{"compound": "barium orthogermanate", "space_group": "I4/mmm", "method": "LAK", "50th-percentile optical transition energy [eV]": 9.621}
{"compound": "Li₆Pb₄TaNbN₈", "space_group": "C2", "system": "constrained to the Li₆Ba₄TaNbN₈ lattice", "method": "GGA-PBEsol", "50th-percentile optical transition energy [eV]": 4.160}
{"compound": "LuInS₃ (lutetium indium sulfide)", "space_group": "Cmc2₁", "method": "rev-vdW-DF2", "50th-percentile optical transition energy [eV]": 5.235}
{"compound": "zinc cyanamide", "space_group": "R3̄m", "method": "HSE03", "50th-percentile optical transition energy [eV]": 8.236}
{"compound": "cadmium metastannate", "space_group": "R3̄c", "system": "(0001) biaxial strain, ε_∥ = +2%, ε_⊥ = 0", "method": "r²SCAN", "50th-percentile optical transition energy [eV]": 7.878, "ΔE vs. the undeformed cell [meV atom⁻¹]": 13.57, "direction-averaged in-plane stress σ_ip (positive for tension) [GPa]": 8.802}
{"compound": "Rb₃CoH₆ (rubidium cobalt hydride)", "space_group": "Fm3̄m", "system": "(111) biaxial strain, ε_∥ = +2.4%, ε_⊥ = 0", "method": "TASK", "50th-percentile optical transition energy [eV]": 9.098}
{"compound": "potassium niobate", "space_group": "Pm3̄m", "system": "+3% uniaxial deformation along [001]", "method": "rSCAN", "50th-percentile optical transition energy [eV]": 5.399}
{"compound": "LiLuH₄ (lithium lutetium hydride)", "space_group": "I4₁/a", "method": "r²SCAN", "50th-percentile optical transition energy [eV]": 6.992}
{"compound": "PbZn₅S₄Te₂", "space_group": "R3", "method": "TASK", "50th-percentile optical transition energy [eV]": 6.425}
{"compound": "stannite Cu2ZnSiS4", "space_group": "I-42m", "method": "DFT-LDA", "50th-percentile optical transition energy [eV]": 5.205}
{"compound": "arsenic trioxide", "space_group": "P6₃mc", "system": "P = 12 GPa", "method": "GGA-PBEsol", "50th-percentile optical transition energy [eV]": 5.067}
{"compound": "cubic inverse perovskite Ca₃GeO", "system": "(001) plane strained biaxially by +2%", "method": "HSE", "remark": "doubtful", "50th-percentile optical transition energy [eV]": 3.464}
{"compound": "Cu₂GeSSe₂", "space_group": "Cmc2₁", "method": "N12", "50th-percentile optical transition energy [eV]": 2.822}
{"compound": "SbN9", "space_group": "R-3", "system": "at 2 GPa", "method": "rev-vdW-DF2", "50th-percentile optical transition energy [eV]": 5.023}
{"compound": "ScRbO₂ (scandium rubidium oxide)", "space_group": "R3̄m", "method": "r²SCAN", "50th-percentile optical transition energy [eV]": 8.786}
{"compound": "Mg2PN3", "space_group": "Cmce", "method": "GGA-PBEsol", "50th-percentile optical transition energy [eV]": 8.297}
{"compound": "Ga₂Al₂BP₅", "space_group": "Cm", "method": "HSE", "50th-percentile optical transition energy [eV]": 5.680}